DFT results

1. 1T-zirconium ditelluride (P-3m1): phonons alone in PBEsol, at 300 K (remark: relaxed again to a volume 10% smaller than its try's) mean free path of electrons at 300 K 6.8 nm
2. arsenic triselenide (P21/m): r2SCAN+rVV10 mean Bader basin volume (As) 18.2 Å³, mean Bader basin volume (Se) 27.7 Å³
3. BaSn7P10 (P1): PBEsol (remark: doubtful) hole mass (harmonic mean over directions) 0.617 m_e
4. HoTi2Ga4 (I4/mmm): r2SCAN (remark: metallic, and in good metals electrons carry most of the heat) bulk over shear modulus 1.65, longitudinal sound speed 5.07 km/s, transverse sound speed 2.94 km/s, mean sound speed 3.26 km/s, Debye temperature 374 K, minimum lattice thermal conductivity 0.90 W/(m K)
5. Ba2Pt3AgGa4 (P-4m2): r2SCAN reflectance (450 nm) 51 %, reflectance (550 nm) 61 %, reflectance (633 nm) 62 %, reflectance (650 nm) 62 %
6. BeHg3S4 (P-43m), P = 0.5 GPa: rMGGAC hole mass (harmonic mean over directions) 0.945 m_e, median energy of the optical transitions 6.095 eV
7. Ru4NiCu3Al8 (Amm2): PET-OMat-S (machine-learned potential) (remark: without LO-TO splitting) top optical phonon 393 cm-1
8. Na2MgZrS4 (P2/m): r2SCAN quadrupole coupling size (Zr) 23.4 MHz, highest NQR line (Zr) 7.02 MHz
9. NiGa2 (I4/mmm): r2SCAN field gradient Vzz (Ni) -2.29 ×10²¹ V/m², field gradient's asymmetry (Ni) 0.00, quadrupole coupling size (Ni) 8.97 MHz, highest NQR line (Ni) 4.48 MHz
10. MgHf2Rh4Sn (R-3m), Sn-119 Mossbauer data: r2SCAN isomer shift against CaSnO3 or SnO2 (Sn) 1.28 mm/s, quadrupole splitting (Sn) -0.01 mm/s, field gradient Vzz (Sn) 0.138 ×10²¹ V/m², field gradient's asymmetry (Sn) 0.00
11. γ-TeO2 (P212121), Sb on Te's site: r2SCAN with HSE06 band edges transition level above valence band (0/-1) 1.19 eV, transition level below conduction band (0/-1) 3.05 eV
12. Cu2ZnSnO4 (P-1), P-1 ordering: HSE06 volume 12.6 Å³/atom
13. ordered W0.5Mo0.5S2 (P-6m2), absolute temperature 600 K: r2SCAN+rVV10 frequency below which heat is carried (50%) 110 cm-1, frequency below which heat is carried (90%) 156 cm-1
14. ordered Mg0.75Hg0.25S (Pmn21), Mg self-interstitial (Mg_i): r2SCAN with HSE06 band edges (remark: further charges may be stable) zero phonon line (hole capture at charge 0) 1.80 eV, relaxation energy (hole capture at charge 0) 1.07 eV, mean phonon energy (hole capture at charge 0) 24 meV, lower bound on the Huang Rhys factor (hole capture at charge 0) 45.4, classical barrier to nonradiative capture (hole capture at charge 0) 0.13 eV, emission peak if radiative (hole capture at charge 0) 0.74 eV
15. La8AgGa2 (C2/m), (100) surface, 18.1 Å film: r2SCAN density of states within about 0.2 eV of the Fermi level 1.130 states/eV per atom
16. Sr8Cr3N8 (C2/m): r2SCAN mean electron mass 9.50 m_e